DFT results

* TaPd5 in No. 12: r²SCAN average of the 12 shortest interatomic distances from the Pd site 2.780 Å